Simulation summary

Mn2VO4 [P41] by r2SCAN+U -> total spin moment per formula unit 0.00 μB
ThCu₂Sn₂ [P4/nmm] by r2SCAN+rVV10 -> magnetic moment 0.00 μB per formula unit
Cr2Ni5Rh2 [P-1] by DFT-r2SCAN -> total magnetic moment 2.98 μB/formula unit
KPuO₃Cl [Cmcm] by r2SCAN+U -> net magnetic moment 2.00 μB per formula unit
Rb₂Cu₂MnCl₆ [C2/m] by r2SCAN+U+rVV10 -> net magnetic moment 0.00 μB/formula unit
TiZrCrN₃ [I4mm] by AM05 (remark: another spin order may be lower) -> magnetic moment per formula unit 2.35 μB
NaGaW2O8 [C2/c] by DFT-HSE06 -> magnetic moment 0.00 μB/formula unit
GdCuO₃ [Pbcm] by DFT-r2SCAN -> magnetic moment 0.00 μB per formula unit